Computed values

| formula | symmetry | method | absorption of a small sphere in water (400 to 700 nm) [μm²/μm³] | absorption of a small sphere in water (700 to 1350 nm) [μm²/μm³] |
|---|---|---|---|---|
| TiNbC | #156 | r2SCAN meta-GGA | 12 | 4.8 |
| V6RuIr | #38 | r2SCAN meta-GGA | 9.0 | 3.0 |